Calculations on GaCuRuMg (F-43m, No. 216) with r²SCAN yield a colour CIELAB (L*) of 75, a colour CIELAB (a*) of 2, a colour CIELAB (b*) of 7 and a colour CIELAB (C*) of 8.